First-principles data

Formula & Space group & Theory & Remark & Magnetic moment per formula unit [μB] \\
\hline
Ba$_3$Mg$_2$Au$_2$Te$_2$ & R$\bar{3}$m & r2SCAN+rVV10 & - & 0.00 \\
Fe$_2$CoPd & P4/mmm & GGA-PBEsol & another spin order may be lower & 7.58 \\
LaCeNi$_2$Bi$_2$ & P$\bar{4}$m2 & PBEsol+SOC & another spin order may be lower & 0.77 \\
SrBi2Ta2O9 & I4/mmm & HSE06 hybrid DFT & - & 0.00 \\
Mn$_2$FeGe & F$\bar{4}$3m & r2SCAN meta-GGA & - & 0.00 \\
Ta3V4ReO20 & Pm & r2SCAN meta-GGA & another spin order may be lower & 2.02 \\
YNi$_2$RhPt$_2$ & Cmmm & r2SCAN meta-GGA & the magnetic order is undecided & 0.00 \\
LiLu$_2$NbO$_6$ & P2$_1$ & HSE06 hybrid DFT & - & 0.00 \\
Co$_4$Ag$_3$Pd & R$\bar{3}$m & GGA-PBEsol & another spin order may be lower & 7.19 \\
LiYPdGe$_2$ & I$\bar{4}$m2 & r2SCAN meta-GGA & - & 0.00 \\
LuTl$_3$ & Pm$\bar{3}$m & r2SCAN meta-GGA & - & 0.00 \\
RbNa$_2$As & Fm$\bar{3}$m & r2SCAN meta-GGA & - & 0.00 \\